Computed values

* NiAs(10-10) with a ScSb(100) overlayer: r2SCAN+rVV10 work of separation 0.96 J/m², shortest distance across 2.63 Å, contact potential -0.82 eV